DFT results

Within r²SCAN, Ag2PdPt3S8 (P2/m, #10) is found to have a theoretical minimum direct band gap with spin-orbit coupling of 0.51 eV. CaZrI6 (C2/c, #15) was studied in r²SCAN+rVV10, where its theoretical minimum direct band gap with spin-orbit coupling equals 1.81 eV. RbTl(SO4)2 (R32, #155) was studied in r²SCAN, where its theoretical minimum direct band gap with spin-orbit coupling equals 2.74 eV. Within r²SCAN, Rb2PbIn2O6 (C2/m) is found to have a theoretical minimum direct band gap with spin-orbit coupling of 2.27 eV. Within r²SCAN, Ba2Hf3O8 (C2/m, #12) is found to have a theoretical minimum direct band gap with spin-orbit coupling of 4.71 eV. Within r²SCAN+rVV10, RbAuSeS2 (C2/c) is found to have a theoretical minimum direct band gap with spin-orbit coupling of 1.87 eV. PaTeClO6 (Imma, #74) was studied in r²SCAN, where its theoretical minimum direct band gap with spin-orbit coupling equals 2.41 eV. BaAcNpO6 (P-31c, #163) was studied in r²SCAN, where its theoretical minimum direct band gap with spin-orbit coupling equals 1.14 eV. RbAcSe2 (R-3m, #166) was studied in r²SCAN+rVV10, where its theoretical minimum direct band gap with spin-orbit coupling equals 2.83 eV.